Computed values

Q: What does SevenNet-0 (machine-learned potential) give for TaAs (I41md)?
A: The unit cell volume is 141.5 Å³ and the number of atoms in the cell is 8.

Q: What does r2SCAN+U give for Ca<sub>15</sub>Cu<sub>16</sub>MnO<sub>32</sub> (#139)?
A: The unit cell volume (Z = 2) is 1489 Å³ and the volume per atom is 11.63 Å³.

Task: estimate the DFT-r2SCAN result for Pd8SnSi2 (C2/m).
Answer: unit cell volume (22 atoms) 334.8 Å³

Task: estimate the r2SCANh result for SrBi<sub>12</sub>Sc<sub>10</sub>ZrO<sub>36</sub> (#1).
Answer: unit cell volume (60 atoms) 836.4 Å³ and volume per atom 13.94 Å³

Q: What does DFT-r2SCAN give for ZrFe6P4 (P-6m2)?
A: The unit cell volume (11 atoms) is 131.1 Å³.

Q: What does DFT-r2SCAN give for Cd3Be2Se4Te (R3m)?
A: The unit cell volume (hexagonal axes, Z = 3) is 756.2 Å³ and the volume per atom is 25.21 Å³.

Task: estimate the DFT (LDA) result for NiAgIn<sub>2</sub> (#10).
Answer: unit cell volume 225.3 Å³ and number of atoms in the cell 12

Q: What does DFT-PBEsol give for Ba<sub>3</sub>Ga<sub>2</sub>Ge<sub>2</sub> (#71)?
A: The unit cell volume (14 atoms) is 419.3 Å³.

Task: estimate the DFT-r2SCAN result for Ti<sub>3</sub>CAs (#63).
Answer: unit cell volume (20 atoms) 273.8 Å³ and volume per atom 13.69 Å³

Q: What does r2SCAN+D3(BJ) give for Mg<sub>2</sub>HgZn<sub>2</sub>O<sub>5</sub> (#160)?
A: The unit cell volume (hexagonal axes, 30 atoms) is 378.2 Å³.

Q: What does PET-OMat-S (machine-learned potential) give for La<sub>2</sub>NAs (#156)?
A: The unit cell volume (Z = 1) is 117.8 Å³.

Q: What does DFT-r2SCAN give for Li<sub>2</sub>HfTeO<sub>6</sub> (#146)?
A: The unit cell volume (hexagonal axes, 30 atoms) is 318.0 Å³.

Q: What does DFT-HSE06 give for Sc<sub>2</sub>Mn<sub>2</sub>PbSi (#74)?
A: The unit cell volume is 481.3 Å³ and the number of formula units Z is 4.

Q: What does DFT-r2SCAN give for Y<sub>2</sub>MgIr (#123)?
A: The unit cell volume is 96.00 Å³ and the number of atoms in the cell is 4.

Task: estimate the MS0 result for NaScW<sub>2</sub>O<sub>8</sub> (#164).
Answer: unit cell volume (Z = 1) 189.0 Å³

Task: estimate the PET-OMat-S (machine-learned potential) result for NaRhS<sub>2</sub> (#166).
Answer: unit cell volume (hexagonal axes) 259.0 Å³ and number of formula units Z 3

Q: What does DFT-PBEsol give for MgCr<sub>2</sub>O<sub>5</sub> (#63)?
A: The unit cell volume is 394.6 Å³ and the number of formula units Z is 4.

Task: estimate the DFT-r2SCAN result for Pd<sub>5</sub>SnTe<sub>2</sub> (#139).
Answer: unit cell volume (16 atoms) 327.0 Å³ and volume per atom 20.44 Å³

Q: What does DFT-r2SCAN give for LiCuCr<sub>2</sub>S<sub>4</sub> (#74)?
A: The unit cell volume is 505.9 Å³, the number of formula units Z is 4 and the volume per atom is 15.81 Å³.

Task: estimate the r2SCAN+D3(BJ) result for PtTe (R-3m).
Answer: unit cell volume (hexagonal axes) 273.8 Å³ and number of formula units Z 6

Task: estimate the PET-MAD-S 1.6 (machine-learned potential) result for NbVO<sub>5</sub> (#8).
Answer: unit cell volume 184.0 Å³, number of formula units Z 2 and volume per atom 13.15 Å³

Task: estimate the DFT-r2SCAN result for LiYbO<sub>2</sub> (#12).
Answer: unit cell volume 286.8 Å³, number of atoms in the cell 24 and volume per atom 11.95 Å³

Q: What does HSEsol give for fcc Cu?
A: The unit cell volume is 45.92 Å³ and the number of atoms in the cell is 4.

Q: What does DFT-HSE06 give for LiAgCaZrF<sub>8</sub> (#5)?
A: The unit cell volume is 312.7 Å³ and the number of atoms in the cell is 24.